First-principles data

According to PBEsol+DMFT, BiRuO3 (bismuth ruthenium oxide) in #221 has a linear specific heat coefficient γ of 16.915 mJ/(mol K²).

According to DFT (r2SCAN), Sc2OsIr intermetallic in #225 has an E_above_hull of 15 meV/atom, a cohesive energy (E_coh) of 6.60 eV/atom, a DOS at the Fermi level of 0.47 per eV per atom, a γ_band of 4.40 mJ/(mol K²), a crystallographic density Dx of 11.92 g/cc and a formation energy E_f calculated with spin–orbit coupling (SOC) of -0.752 eV/atom.

At the PBEsol+DMFT level, CoPtCu10 in C2/m (at 6 GPa) shows a linear specific heat coefficient γ of 46.33 mJ/(mol K²).

According to DFT (r2SCAN), SrPd2CuGa4 intermetallic in #166 has an E_above_hull of 97 meV/atom, a cohesive energy (E_coh) of 3.64 eV/atom, a DOS at the Fermi level of 0.34 per eV per atom, a γ_band of 6.48 mJ/(mol K²) and a crystallographic density Dx of 7.30 g/cc.

At the DFT (r2SCAN) level, SrMgAg2Ga intermetallic in #44 shows an E_above_hull of 82 meV/atom, a cohesive energy (E_coh) of 2.69 eV/atom, a DOS at the Fermi level of 0.53 per eV per atom, a γ_band of 6.20 mJ/(mol K²) and a crystallographic density Dx of 5.70 g/cc.

According to PBEsol+DMFT, Co3NiAl4 intermetallic in #229 (keeping the Co3PtAl4 lattice) has a linear specific heat coefficient γ of 28.280 mJ/(mol K²).

According to r2SCAN, harmonic, La2Ir3Ge5 (lanthanum iridium germanide) in #72 has a S_vib(298 K, r2SCAN) of 366 J/(mol K), an ω_max(Γ) (r2SCAN, no LO-TO splitting) of 265 cm-1, a frequency of the leading phonon instability in r²SCAN (negative, 0 if no mode is unstable) of 0 cm-1, a lowest optical phonon frequency ω_opt(Γ) in r2SCAN (< 0 if imaginary) of 67 cm-1, an average phonon frequency (r2SCAN) of 145 cm-1 and an E_ZPE (r2SCAN) of 27.1 meV/atom.

According to DFT (r2SCAN), yttrium tetraboride (YB4) in #127 has a vibrational entropy S_vib at T = 50 K of 2.0 J/(mol K), a vibrational entropy S_vib at T = 100 K of 11.5 J/(mol K), a vibrational entropy S_vib at T = 200 K of 34.5 J/(mol K), a vibrational entropy S_vib at T = 298 K of 58.5 J/(mol K), a vibrational entropy S_vib at T = 600 K of 121.0 J/(mol K) and a vibrational entropy S_vib at T = 1000 K of 177.5 J/(mol K).

At the DFT (r2SCAN) level, Y6Ga2S3 in C2/m shows an E_above_hull of 87 meV/atom, a cohesive energy (E_coh) of 5.03 eV/atom, a DOS at the Fermi level of 0.54 per eV per atom, a γ_band of 14.0 mJ/(mol K²) and a crystallographic density Dx of 4.72 g/cc.

According to r2SCAN+U, Mn3Ga2O8 (manganese gallium oxide) in #12 has a Cv(50 K) of 25 J/(mol K), a Cv(100 K) of 79 J/(mol K), a Cv(200 K) of 177 J/(mol K), a Cv(298 K) of 235 J/(mol K), a Cv(600 K) of 296 J/(mol K) and a Cv(1000 K) of 313 J/(mol K).

At the r2SCAN+rVV10 level, CrIrTe (chromium iridium telluride) in #38 shows an E_above_hull of 139 meV/atom, a cohesive energy (E_coh) of 4.84 eV/atom, a DOS at the Fermi level of 0.44 per eV per atom, a γ_band of 3.09 mJ/(mol K²), a crystallographic density Dx of 10.01 g/cc and a formation energy E_f calculated with spin–orbit coupling (SOC) of -0.216 eV/atom.

At the r2SCAN+rVV10 level, Y6MgSe8 (yttrium magnesium selenide) in #225 shows an E_above_hull of 15 meV/atom, a cohesive energy (E_coh) of 5.34 eV/atom, a DOS at the Fermi level of 0.23 per eV per atom, a γ_band of 8.2 mJ/(mol K²) and a crystallographic density Dx of 5.32 g/cc.

At the PBEsol+DMFT level, Ta2TiSiC4 in #156 shows a linear specific heat coefficient γ of 12.528 mJ/(mol K²).

At the r2SCAN+rVV10 level, Tl5CrSe4 (thallium chromium selenide) in #12 shows an E_above_hull of 57 meV/atom, a cohesive energy (E_coh) of 3.12 eV/atom, a DOS at the Fermi level of 0.02 per eV per atom, a γ_band of 0.5 mJ/(mol K²), a crystallographic density Dx of 8.33 g/cc and a formation energy E_f calculated with spin–orbit coupling (SOC) of -0.437 eV/atom.

According to PBEsol+DMFT, VTaSiC3 in P3m1 has a linear specific heat coefficient γ of 8.472 mJ/(mol K²).

At the DFT (r2SCAN) level, La2Pt4Ga3Si in P-4m2 shows an E_above_hull of 18 meV/atom, a cohesive energy (E_coh) of 5.47 eV/atom, a DOS at the Fermi level of 0.53 per eV per atom, a γ_band of 12.4 mJ/(mol K²), a crystallographic density Dx of 11.19 g/cc and a formation energy E_f calculated with spin–orbit coupling (SOC) of -1.079 eV/atom.

At the DFT (r2SCAN) level, CaRh2Sn2 intermetallic in #129 shows an E_above_hull of 0.0 meV/atom, a cohesive energy (E_coh) of 4.56 eV/atom, a DOS at the Fermi level of 0.48 per eV per atom, a γ_band of 5.65 mJ/(mol K²), a crystallographic density Dx of 7.54 g/cc and a formation energy E_f calculated with spin–orbit coupling (SOC) of -0.655 eV/atom.

At the DFT (r2SCAN) level, rhombohedral molybdenum diboride (MoB2) shows a vibrational entropy S_vib at T = 50 K of 0.6 J/(mol K), a vibrational entropy S_vib at T = 100 K of 5.4 J/(mol K), a vibrational entropy S_vib at T = 200 K of 20.4 J/(mol K), a vibrational entropy S_vib at T = 298 K of 36.6 J/(mol K), a vibrational entropy S_vib at T = 600 K of 76.8 J/(mol K) and a vibrational entropy S_vib at T = 1000 K of 111.9 J/(mol K).

According to r2SCAN+U, harmonic, at constant volume, LuCu6Ta7O22 (lutetium copper tantalum oxide) in #5 has a harmonic lattice specific heat at T = 298 K at the r²SCAN+U level of 695 J/(mol K).

According to DFT (r2SCAN), CaScNi4 intermetallic in #216 has an E_above_hull of 44 meV/atom, a cohesive energy (E_coh) of 4.38 eV/atom, a DOS at the Fermi level of 1.01 per eV per atom, a γ_band of 14.22 mJ/(mol K²) and a crystallographic density Dx of 6.26 g/cc.

According to PBEsol+DMFT, FeCo8 intermetallic in #139 (-1.6% strain applied along the [100] axis) has a linear specific heat coefficient γ of 100.08 mJ/(mol K²).

At the DFT (r2SCAN) level, NbVNi intermetallic in #38 shows an E_above_hull of 13 meV/atom, a cohesive energy (E_coh) of 5.43 eV/atom, a DOS at the Fermi level of 0.89 per eV per atom, a γ_band of 6.30 mJ/(mol K²) and a crystallographic density Dx of 8.10 g/cc.

According to r2SCAN, harmonic, PrMoN2 (praseodymium molybdenum nitride) in #62 has a ratio of upper to lower edge energy of the lowest-energy phonon gap with the r2SCAN meta-GGA (taken as 1 if gapless) of 1.21, an E_ZPE (r2SCAN) of 61.0 meV/atom and a S_vib(298 K, r2SCAN) of 82.0 J/(mol K).

According to DFT (r2SCAN), 1H-CaAlSi has an E_above_hull of 0.0 meV/atom, a cohesive energy (E_coh) of 3.89 eV/atom, a DOS at the Fermi level of 0.32 per eV per atom, a γ_band of 2.25 mJ/(mol K²) and a crystallographic density Dx of 2.36 g/cc.